Simulation summary

| compound | symmetry | theory | remark | magnetic moment per formula unit [μB] |
|---|---|---|---|---|
| Sr2AlGeRu2O10 | Pc | r2SCAN+U | - | 1.00 |
| Nb3Cu2Ag2 | No. 69 | r2SCAN meta-GGA | - | 0.00 |
| Mg4Zn12SeS15 | No. 160 | r2SCAN meta-GGA | - | 0.00 |
| CaSc2PaS6 | No. 146 | r2SCAN meta-GGA | - | 1.0 |
| Sn3SbTe2 | No. 71 | r2SCAN+rVV10 | - | 0.00 |
| KLiPt4Al8 | No. 166 | r2SCAN meta-GGA | - | 0.00 |
| GdY3Sc4O12 | No. 6 | SCAN+rVV10 | another spin order may be lower | 7.0 |
| Fe3Ni2Pt4 | Imm2 | r2SCAN meta-GGA | another spin order may be lower | 12.44 |
| Co2Pt7 | No. 162 | HSE06 hybrid DFT | - | 7.33 |
| Hf5MoCo4 | No. 123 | r2SCAN meta-GGA | another spin order may be lower | 3.33 |
| L12 UPb3 | - | LDA (VWN) | not the ground state | 2.44 |
| ScPtGe | Pnma | r2SCAN meta-GGA | - | 0.00 |
| HfMoV2O8 | No. 3 | AM05 | another spin order may be lower | 3.66 |
| Tl2SnBr6 | No. 225 | r2SCAN+rVV10 | - | 0.00 |
| O3N2H6S4 | No. 1 | r2SCAN+D4 | - | 0.00 |
| Li2ZnSiO4 | No. 31 | HSE06 hybrid DFT | - | 0.00 |
| Cs4K2Mn2O7 | P21/c | r2SCAN meta-GGA | another spin order may be lower | 6.0 |
| Na2Cu2MoO6 | No. 5 | GGA-PBEsol | - | 0.00 |
| FeCo6Cu | No. 225 | r2SCAN meta-GGA | - | 13.78 |
| SrAuCl | Pnma | r2SCAN+rVV10 | - | 0.00 |
| NaY4Se5 | No. 71 | r2SCAN meta-GGA | - | 0.00 |
| Sc2IrCo | No. 225 | HSE06 hybrid DFT | - | 0.40 |
| AlTeI | No. 11 | r2SCAN+rVV10 | - | 0.00 |
| MnFe3Co2 | No. 65 | HSEsol | another spin order may be lower | 15.62 |